r²SCAN run on Ba2Zn3 intermetallic [#63] finished: R at λ = 450 nm = 43 %, R at λ = 550 nm = 65 %, R at λ = 633 nm = 72 %, R at λ = 650 nm = 73 %
BEEF-vdW run on magnesium silicon arsenide (MgSiAs2) [#8] finished: volume = 24.4 Å^3/atom
r2SCAN+rVV10 run on As2OS2 [#1], temperature: 300 K finished: lattice thermal conductivity (κl) along [100] = 1.8 W m⁻¹ K⁻¹, κL along b = 1.1 W m⁻¹ K⁻¹, κph ∥ c = 2.0 W m⁻¹ K⁻¹
r²SCAN run on Hf3GeO8 [#215] finished: frequency of the strongest IR mode = 540 cm⁻¹, maximum IR mode intensity = 4106 km/mol, total integrated IR intensity = 11063 km/mol, highest LO frequency of the IR-active modes = 771 cm⁻¹
r2SCAN+rVV10 shifted to the HSE06 gap run on Zn2Ba2Sb2O [#194] finished: no(589 nm) = 4.24, nc(589 nm) = 3.15
r2SCAN + SOC run on CdBeGe2As4 [#82], valence-band holes (remark: The undoped crystal's own electrons and holes change the coefficient by 10 μV/K or more up to 10¹⁸ per cm³ at 600 K and up to 10¹⁹ at 900 K, and the second set's often at heavier doping and lower temperature too. Those values hang on the gap, and on giving electrons and holes the same relaxation time. r2SCAN usually makes a gap too narrow. HSE06 gives these bands a gap of 0.91 eV) finished: Seebeck coefficient S at T = 600 K and doping concentration 1e+18 cm⁻³ = 514 μV/K, Seebeck coefficient S at T = 600 K and doping concentration 1e+19 cm⁻³ = 349 μV/K, Seebeck coefficient S at T = 600 K and doping concentration 1e+20 cm⁻³ = 187 μV/K, Seebeck coefficient S at T = 600 K and doping concentration 1e+21 cm⁻³ = 82 μV/K
r2SCAN+rVV10 run on Tl3PrY2Se6 [C2/m] finished: E_f = -1.59 eV per atom
r2SCAN with HSE06 band edges run on BiBaSbO6 [#163], V_Ba center finished: no. of unpaired e⁻ (charge +3) = 1, no. of unpaired e⁻ (charge +1) = 1, no. of unpaired e⁻ (charge 0) = 0.00, no. of unpaired e⁻ (charge -2) = 0.00
HSE run on Y2GeCl2 [R-3m] finished: theoretical Eg = 0.49 eV
GGA-PBEsol run on titanium iron cobalt silicide (TiFeCoSi) [#119] finished: volume = 11.3 Å^3/atom
r²SCAN run on Sr3Lu2Fe2Nb2As2N6S [Immm] finished: magnetic moment per atom = 0.00 μB per atom
GGA-PBEsol run on orthorhombic copper germanium selenide [#44] finished: lowest optical-branch frequency at the BZ center (negative for an imaginary mode) = 51.69 cm⁻¹
r2SCAN+rVV10 run on BaAg2Bi2 intermetallic [#139] finished: density of states at the Fermi energy including spin-orbit interaction = 0.47 per eV per atom
r2SCAN+rVV10 shifted to the HSE06 gap run on ReHgO4Cl [#12] finished: nb(589 nm) = 1.95, refractive index at 589 nm in a direction 17° from the a axis = 1.98, refractive index (589 nm, 46° from c) = 2.11
HISS run on hafnium niobium tungsten carbide (HfNb3WC5) [#160], V_C[0] center (site 4 of 5), 40 atoms per supercell finished: density of electronic states g(E) within roughly 0.4 eV on either side of the Fermi level = 0.246 states/eV per atom
GGA-PBEsol run on Ga2AlN2As [Cm] finished: lowest optical-branch frequency at the BZ center (negative for an imaginary mode) = 96.85 cm⁻¹